r²SCAN with spin–orbit coupling predicts that Rb2Ga2O(OH)6 (space group Aea2, no. 41) has a r2SCAN gap with the coupling of 4.51 eV.
GAM gives In3Al2P2Sb3 (space group R3m, no. 160) (+1.5% biaxial strain parallel to (0001)) a lowest optical phonon at the zone centre (negative if imaginary) of 31.21 cm⁻¹.
r²SCAN with spin–orbit coupling gives LuRh3C (space group Pm-3m, no. 221) (remark: The undoped crystal's own electrons and holes change the coefficient by 10 μV/K or more up to 10²⁰ per cm³ at 300 K, up to 10²¹ at 600 K and up to 10²¹ at 900 K, and the second set's often at heavier doping and lower temperature too. Those values, of which some even have their sign reversed, hang on the overlap, and on giving electrons and holes the same relaxation time. r2SCAN can close a real gap. HSE06 gives these bands no gap) a undoped Seebeck coefficient with scattering by density of states (300 K) of 42 μV/K, a undoped Seebeck coefficient with scattering by density of states (600 K) of 38 μV/K and a undoped Seebeck coefficient with scattering by density of states (900 K) of 22 μV/K.
HSE06 with spin–orbit coupling predicts that Ga3AlSb4 (space group P-43m, no. 215) has a undoped Seebeck coefficient with scattering by density of states (600 K) of -351 μV/K and a undoped Seebeck coefficient with scattering by density of states (900 K) of -234 μV/K.
r²SCAN+U gives TiSi2O5 (space group P1) a density of 2.68 g/cm³ and an energy above competing phases of 80 meV/atom.
PBEsol with spin–orbit coupling gives Hf4BiAsP2 (space group P-6m2, no. 187) a resistivity rise at 300 K of 0.37 % per K, a resistivity at 77 K of 7.2 μΩ cm, a resistivity of 8nm wire along best of three axes at 300 K of 78 μΩ cm, a current weighted mean free path at 300 K of 15 nm, a Drude lifetime at 300 K of 27 fs and an electronic thermal conductivity by Wiedemann Franz at 300 K of 17 W/(m K).
DFT-r2SCAN predicts that K2PtNp3O12 (space group R-3m, no. 166) has an effective density of valence states at 300 K of 5.2e+19 per cm³, a distance to the next valence band of its spin of 0.05 eV and a distance to the valence top of the other spin of 0.02 eV.
r²SCAN+rVV10 gives K4Re2OCl10 (space group I4/mmm, no. 139) a hole mass (in the ab plane) of 6.9 m_e and a hole mass (along c) of 2.2 m_e.
DFT-HSE06 predicts that AlB2N3 (space group P-4m2, no. 115) (under an applied pressure of 3 GPa) has a change in volume of -0.916 %.
DFT-r2SCAN predicts that RhCu2Al7 (space group P4/mnc, no. 128) has a permittivity at 633 nm (ε1) of 3.3 and a permittivity at 633 nm (ε2) of 36.
DFT-r2SCAN gives ZrTi15N16 (space group Im-3m, no. 229) a calculated band gap of 0.00 eV.
SevenNet-l3i5 (machine-learned potential) gives Mo2Ga2C (space group P63/mmc, no. 194) (ε_[0001] = +0.8%, uniaxial) an energy relative to the unstrained cell of 0.471 meV/atom and a uniaxial stress, positive in tension of 1.273 GPa.
DFT-PBEsol gives Sc4Sb2BiP (space group P-3m1, no. 164) a lowest optical phonon at the zone centre (negative if imaginary) of 75.03 cm⁻¹.
DFT-r2SCAN predicts that La2SnTe (space group C2/c, no. 15) has an energy of formation of -1.43 eV per atom.
DFT-r2SCAN gives Nb4PtC2 (space group Cmcm) a field gradient Vzz (C) of -0.25 ×10²¹ V/m².
DFT-r2SCAN predicts that Y2Ru (space group I4/mcm, no. 140) (remark: metallic, and in good metals electrons carry most of the heat) has an electronic thermal conductivity by Wiedemann Franz at 300 K of 18 W/(m K), a bulk over shear modulus of 3.30, a longitudinal sound speed of 4.17 km/s, a transverse sound speed of 1.93 km/s, a mean sound speed of 2.18 km/s, a Debye temperature of 224 K and a minimum lattice thermal conductivity of 0.53 W/(m K).
DFT-r2SCAN predicts that Ga27As25N2 (space group P1, no. 1) has a bulk modulus of 76 GPa.
r²SCAN+rVV10 gives a (011)-oriented C10H18O4Sn2 surface (space group P-1, no. 2) (terminated by 2 H, with H (out of H2C2O), C (out of H2C2), C (out of H2C), half a layer of H, SnH2, half a layer of H, H, 2 H (out of H2C), H2C (out of H2C2), HC2O (out of H2C2O), H and HO beneath) a surface energy of 0.24 J/m².
DFT-r2SCAN predicts that Ta4MoRh (space group P4/mmm, no. 123) has a states at the Fermi level of 0.57 per eV per atom.
r²SCAN+U predicts that PbCoHBP2O9 (space group P-1, no. 2) has a mean Bader basin volume (Pb) of 21.5 Å³, a mean Bader basin volume (Co) of 9.3 Å³, a mean Bader basin volume (H) of 3.0 Å³, a mean Bader basin volume (B) of 1.1 Å³, a mean Bader basin volume (P) of 2.7 Å³ and a mean Bader basin volume (O) of 14.4 Å³.
DFT-r2SCAN gives an Yb substitutional on Al in amorphous Al40O60 (averaged over sites) (remark: the same calculation in HSE06 failed its lab check; a learned potential made the glass) a transition level above valence band (+1/0) of -0.08 eV and a transition level above valence band (0/-1) of 3.42 eV.
DFT-r2SCAN predicts that FeGa (space group R-3m, no. 166) has a net moment of 1.18 μB per atom.
DFT-r2SCAN predicts that Y4Pt3Zn (space group Pmm2, no. 25) has an electrons per atom (filled shells, Y 4d) of 2.1, a band centre from the Fermi level (filled shells, Y 4d) of -2.42 eV, an electrons per atom (filled shells, Pt 5d) of 9.0, a band centre from the Fermi level (filled shells, Pt 5d) of -3.48 eV, an electrons per atom (filled shells, Zn 3d) of 9.9 and a band centre from the Fermi level (filled shells, Zn 3d) of -7.44 eV.
DFT-r2SCAN gives Y3AuO6 (space group P-1) an electronic permittivity of 4.62, an ionic permittivity of 10.0, a refractive index of 2.15, a birefringence of 0.313, a reflectance below the gap of 0.133 and an electronic polarisability of 17.7 Å³ per formula unit.
rigid-ion Morse (force field) predicts that Zn2SnO4 (zinc orthostannate) (space group I-42m, no. 121) has a lowest optical phonon at the zone centre (negative if imaginary) of 135.8 cm⁻¹.
DFT-r2SCAN gives Ti3GaC (space group Pmmm, no. 47) an absorption of a small sphere in water (400 to 700 nm) of 13 μm²/μm³ and an absorption of a small sphere in water (700 to 1350 nm) of 5.1 μm²/μm³.
DFT-r2SCAN gives MgTi2B6 (space group P6/mmm) (on the lattice of MgSc2B6) a resistivity from phonons at 300 K (in the basal plane) of 18.68 μΩ cm, a resistivity from phonons at 300 K (along c) of 25.79 μΩ cm, an electron-phonon coupling constant λ of 0.368 and an electrons' mean free path at 300 K of 8.190 nm.
r²SCAN+U predicts that SrCuRuO5 (space group C2/c, no. 15) has a plasma frequency of 1.06 eV, a rms Fermi velocity of 1.08 ×10⁵ m/s, a resistivity times mean free path of 51.3 ×10⁻¹⁶ Ω m², a lowest plasma frequency of 0.95 eV, a highest plasma frequency of 1.17 eV and a resistivity times mean free path along best axis of 48.1 ×10⁻¹⁶ Ω m².
DFT-r2SCAN predicts that CaTi2O4 (space group Cmcm, no. 63) has a mean field temperature of 411 K, a Curie Weiss temperature of -293 K, a magnon bandwidth of 309 meV, a fastest magnon speed of 98 km/s and a slowest magnon speed of 15 km/s.
r²SCAN+rVV10 gives Rb2SrHgCl6 (space group P21/c, no. 14) an electrons per atom (filled shells, Rb 4p) of 6.0, a band centre from the valence band top (filled shells, Rb 4p) of -8.48 eV, an electrons per atom (filled shells, Hg 5d) of 10, a band centre from the valence band top (filled shells, Hg 5d) of -4.81 eV, an electrons per atom (filled shells, Cl 3p) of 5.7 and a band centre from the valence band top (filled shells, Cl 3p) of -1.09 eV.
Boltzmann equation in PET-MAD, on a structure that the potential relaxed and DFT didn't predicts that Sc2O2S (scandium oxysulfide) (space group P-3m1, no. 164) (temperature: 300) has a share of the lattice thermal conductivity that is tunnelling between modes at 300 K by the Boltzmann equation in a learned potential of 1.46 %, a share of the heat-carrying phonons' scattering that is by four-phonon collisions at 300 K by the Boltzmann equation in a learned potential of 6.1 %, a free path beyond which half of the heat is carried at 300 K by the Boltzmann equation in a learned potential of 21.1 nm, a lattice thermal conductivity along a at 300 K by the Boltzmann equation in a learned potential of 15.76 W/(m K), a lattice thermal conductivity along b at 300 K by the Boltzmann equation in a learned potential of 15.76 W/(m K) and a lattice thermal conductivity along c at 300 K by the Boltzmann equation in a learned potential of 11.06 W/(m K).
r²SCAN+rVV10 gives the PbI2/In2Se3-up vdW heterojunction a binding energy of 10.1 meV/Å², a spacing of 3.59 Å and an interface dipole of -0.103 eV.